LiBaOH [P4/nmm] was studied in r2SCAN meta-GGA (remark: doubtful), where its direction-averaged hole mass mh (harmonic mean) equals 0.981 m_e. Within r2SCAN meta-GGA, Y3Au2Zn9 [Immm] is found to have a bulk modulus of 94 GPa. Within r2SCAN with spin–orbit coupling, Cu2InCrO4 [P-3m1] is found to have a μ₀M_spin of 0.36 T. Within HSE06 with spin–orbit coupling, electrons in the conduction band of Mg6Ge2Si [Immm] is found to have a Seebeck coefficient S at T = 300 K and doping concentration 1e+18 cm⁻³ of -418 uV/K, a Seebeck coefficient S at T = 300 K and doping concentration 1e+19 cm⁻³ of -228 uV/K, a Seebeck coefficient S at T = 300 K and doping concentration 1e+20 cm⁻³ of -84 uV/K and a Seebeck coefficient S at T = 300 K and doping concentration 1e+21 cm⁻³ of -31 uV/K. Y3Au4Al4 [Immm] was studied in r2SCAN meta-GGA, where its C44 equals 43.3 GPa, its C55 equals 42.5 GPa and its C66 equals 74.9 GPa. Within r2SCAN meta-GGA, Ti2RhPt9 [P4/mmm] is found to have a fractional change in magnetic moment per fractional change in volume of 7.19 and a bulk modulus under hydrostatic loading of 254 GPa. Within a fit to the RPA's screening (on r2SCAN's bands), Li3TaTe4 [P-43m] is found to have an inverse screening length of 1.09 Å⁻¹. A substitutional oxygen dopant (O_P) in black elemental phosphorus was studied in r2SCAN+rVV10 with HSE06 band edges, where its acceptor level (0/-) above Ev equals 0.02 eV and its acceptor level (0/-) below Ec equals 0.38 eV. chromium orthoniobate [C2/m] was studied in HSE06 hybrid DFT, where its magnitude of the largest Cr magnetic moment within atomic spheres equals 2.37 μ_B. Ba4Tb2Cd3S10 [Cmc21] was studied in r2SCAN+rVV10, where its splitting of the top two valence bands equals 0.00 eV. Within r2SCAN+U, GdCu3(OH)6Cl3 [P-3m1] is found to have a gadolinium 5d occupation number per atom of 1.1, a centre of gravity of the occupied Gd 5d states with respect to the top of the valence band of -3.50 eV, a gadolinium 4f occupation number per atom of 7.1, a centre of gravity of the occupied Gd 4f states with respect to the top of the valence band of -2.94 eV, a copper 3d occupation number per atom of 9.2 and a centre of gravity of the occupied Cu 3d states with respect to the top of the valence band of -3.14 eV. Within HSE06 hybrid DFT, B2 NiGa [Pm-3m] is found to have a density of states within about 0.2 eV of the Fermi energy of 0.261 states/eV per atom and an avg. Fermi velocity vF of 11.90 10⁵ m/s. Within r2SCAN meta-GGA, TlCrAsO6 [C2] is found to have a Curie-Weiss temperature θCW of 75 K. Within r2SCAN+U shifted to the HSE06 gap, NaUBr6 [C2] is found to have a threshold energy for direct absorption of 1 per micrometer of 2.89 eV, a computed offset of the absorption onset above the band gap of 0.05 eV, a threshold energy for direct absorption of 10 per micrometer of 3.01 eV, a direct contribution to the absorption coefficient at 589 nm of 0.00 per μm and a photovoltaic efficiency limit of a 0.5 μm film from direct optical transitions of 6.0 %. Within HSE06 hybrid DFT, the aluminum–strontium complex (Al_Zr–Sr_Hf) in hafnium zirconate [Pc] (atomically ordered alloy) is found to have a total magnetic moment in charge state -3 of 0 μ_B. Within r2SCAN meta-GGA, V5MoAl2 [P-4m2] is found to have a volume-specific absorption cross-section σ_abs/V of a small sphere in H₂O (400–700 nm) of 11 μm²/μm³ and a volume-specific absorption cross-section σ_abs/V of a small sphere in H₂O (700–1350 nm) of 3.6 μm²/μm³. Mg3Au [P-3c1] was studied in r2SCAN meta-GGA, where its imaginary dielectric function ε2 (interband only) at 0.5 eV equals 53, its imaginary dielectric function ε2 (interband only) at 0.75 eV equals 36, its imaginary dielectric function ε2 (interband only) at 1 eV equals 31, its imaginary dielectric function ε2 (interband only) at 1.25 eV equals 33, its imaginary dielectric function ε2 (interband only) at 1.5 eV equals 36 and its imaginary dielectric function ε2 (interband only) at 2 eV equals 22. BaCoGa [P21/m] was studied in r2SCAN+rVV10, where its magnetic moment equals 0.40 μ_B/atom. Within r2SCAN+rVV10, K2Ag2PaSe4 [C2/m] is found to have a computed direct band gap of 0.77 eV and a computed Eg (with SOC) of 0.64 eV. In experiments on Rb (Im-3m), the bulk modulus is 2.66 GPa (298 K, isothermal). elemental rubidium [I4/mmm] was studied in r2SCAN meta-GGA, where its bulk modulus equals 3 GPa. Antisite Ag on the Dy sublattice in Dy3AgGeS7 [P63] was studied in r2SCAN with HSE06 band edges (remark: further charges may be stable), where its zero-phonon line for electron capture in charge state -1 equals 1.95 eV, its Franck–Condon relaxation energy on electron trapping by the -1 charge state equals 0.32 eV, its ⟨ħω⟩ (e⁻ capture, initial q = -1) equals 23 meV, its classical ΔEb for nonradiative electron capture at charge -1 equals 2.03 eV, its luminescence peak if a centre of charge -1 captures an electron radiatively equals 1.62 eV and its 300 K emission peak width (FWHM) for capture of a CBM electron by the -1 charge state equals 0.31 eV. indium tellurate [P42/mnm] was studied in r2SCAN meta-GGA, where its mh (∥ ab) equals 1.9 m_e and its effective mass of holes in the c direction equals 2.4 m_e. Within r2SCAN meta-GGA, Pu2Ru2CP2 [C2/m] is found to have an EFG tensor eigenvalue Vzz for P of 3.18 ×10²¹ V/m² and a quadrupole asymmetry parameter for phosphorus of 0.37. Within DFT (PBEsol), a Sc2AgSi2(100) slab [P4/mbm] is found to have an E_surf of 1.65 J m-2. Within r2SCAN+rVV10, LiBaLaS3 [Pnma] is found to have an electron effective mass me* along the b direction of 0.59 m_e, an effective electron mass in the a direction of 0.83 m_e and an electron effective mass along [001] of 1.1 m_e. L10 VPt was studied in r2SCAN meta-GGA, where its Re εr at 633 nm wavelength equals 11 and its imaginary permittivity ε″ at 633 nm equals 40. Within r2SCAN meta-GGA, Ba5Rh2 [C2/c] (remark: metallic, and in good metals electrons carry most of the heat) is found to have a Pugh's ductility index (B/G) of 2.58, a speed of longitudinal sound waves of 2.25 km s⁻¹, a transverse sound velocity of 1.14 km s⁻¹, a mean acoustic wave velocity of 1.27 km s⁻¹, a ΘD of 112 K and a glass limit of κ_lat of 0.22 W m⁻¹ K⁻¹. Ca2Fe10O17 [P321] was studied in r2SCAN+U, where its formation enthalpy equals -1.88 eV per atom. Within r2SCAN meta-GGA, La12YAl3 [P4/mmm] is found to have a bulk modulus of 35 GPa. CaDyCuSe3 [Cmcm] was studied in r2SCAN shifted to the HSE06 gap, where its long-wavelength index of refraction equals 2.62, its electronic dielectric constant equals 6.86, its index of refraction n for 589 nm light equals 2.86, its long-wavelength birefringence equals 0.057, its Δn(589 nm) equals 0.073 and its threshold energy for direct absorption of 1 per micrometer equals 2.48 eV. HgHBr [P1] was studied in rVV10, where its V/N equals 25.8 Å3/atom. Within r2SCAN+rVV10 shifted to the HSE06 gap, FrTaSiS5 [P-1] is found to have an index of refraction at 589 nm along a principal axis tilted 35° from b of 2.61, a refractive index at 16° from [001] at a wavelength of 589 nm of 2.75 and a refractive index n at 13° from [100] (λ = 589 nm) of 3.80.